DFT results

Ti3SnC (space group Cmcm), (021)-oriented surface, outermost layer Ti, subsurface Ti by r2SCAN -> WF 3.7 eV
Heusler Pd2ZrAl (space group Fm-3m), (100) surface, ending in ZrAl over 2 Pd by r2SCAN -> WF 3.7 eV
Ni5Si (space group P-62m), (10-10)-oriented surface, 11.0 Å thick film by r2SCAN -> WF 4.6 eV
NdCrOSe2 (space group C2/m), (100)-oriented surface, outermost layer a half layer of Se, subsurface O by r2SCAN -> WF 4.2 eV